Calculated properties

r2SCAN+U run on Co3Ni2O8 in P-1 finished: stiffness coefficient c11 = 323 GPa, stiffness coefficient c12 = 109 GPa, stiffness coefficient c13 = 118 GPa, stiffness coefficient c22 = 274 GPa, stiffness coefficient c23 = 115 GPa, stiffness coefficient c33 = 333 GPa